Computed values

We ran PBEsol on rhombohedral Bi2FeSrO6 [R3] (120° spiral magnetic order) and found that its mean NN distance is 2.125 angstrom. We ran WC on Nb2VN3 [R32] (+2.4% uniaxial strain along [1-100], other dimensions held) and found that its density of states N(E) averaged over approximately E_F ± 0.2 eV is 0.150 states/eV per atom. We ran r2SCAN on ScRuRhSi2 [I-4m2] and found that its electron occupation of the 3d subshell per scandium atom is 1.7, its Sc 3d-band center vs. E_F (occupied states) is -2.19 eV, its electron occupation of the 4d subshell per ruthenium atom is 7.6, its Ru 4d-band center vs. E_F (occupied states) is -2.75 eV, its electron occupation of the 4d subshell per rhodium atom is 8.4 and its Rh 4d-band center vs. E_F (occupied states) is -3.41 eV. We ran r2SCAN on orthorhombic PtErGe [Pnma] and found that its average Bader volume of Er is 15.0 Å^3, its average Bader volume of Pt is 24.3 Å^3 and its average Bader volume of Ge is 17.3 Å^3. When trigonal Ni6PtPdCo4 [P3m1] (1/1 superlattice) is calculated with EAM (force field), the Hill shear modulus is 63.99 GPa, the polycrystalline Young's modulus (Hill) is 171.1 GPa, the C11 is 280.3 GPa, the C12 is 132.0 GPa, the C13 is 111.8 GPa and the C33 is 297.6 GPa. When a (10-11) slab of rhombohedral RhMgF6 [R-3] (top layer half a plane of Mg, then F) is calculated with r2SCAN, the local moment on the rhodium atoms nearest the surface is 0.53 μ_B. We ran r2SCAN on monoclinic UNa2N3 [C2/m] and found that its distance between the nearest uranium and nitrogen atoms is 1.94 angstrom and its distance between the nearest sodium and nitrogen atoms is 2.36 angstrom. When rhombohedral UNa7S6 [R3] is calculated with r2SCAN, the distance between the nearest uranium and sulfur atoms is 2.64 angstrom and the distance between the nearest sodium and sulfur atoms is 2.70 angstrom. We ran r2SCAN on monoclinic Al2Se3 [Cc] and found that its crystal density is 3.81 g/cc, its energy above the convex hull of competing phases is -44 meV per atom and its cohesive energy E_c is 3.96 eV per atom. In the lab, Al2Se3 (Cc) shows a density of 3.91 g/cm³ (monoclinic). In the lab, Al2Se3 (phase not stated) shows a cohesive energy of 3.93 eV per atom (heats of formation). When cubic AgLa2Si [Fm-3m] is calculated with PBEsol, the density of states N(E) averaged over approximately E_F ± 0.2 eV is 0.939 states/eV per atom, the mean Fermi speed is 2.581 10⁵ m/s, the Hill shear modulus is 19.95 GPa, the polycrystalline Young's modulus (Hill) is 54.23 GPa, the C11 is 80.93 GPa and the C12 is 55.88 GPa. When the point defect Mg_In in thortveitite-type In2Si2O7 is calculated with r²SCAN with HSE06 band edges (remark: further charges may be stable), the no. of unpaired electrons for defect charge 0 is 1 and the no. of unpaired electrons for defect charge -1 is 0.00. When Ca2Cd3O5 [C2/m] is calculated with r2SCAN, the conduction-band density-of-states effective mass is 0.27 m0, the 300 K effective density of conduction-band states N_C is 3.5e+18 per cm³, the CB1–CB2 separation is 2.21 eV, the m_h* is 1.8 m0, the m_h* (DOS) is 6.5 m0 and the effective DOS N_v (T = 300 K) is 4.1e+20 per cm³.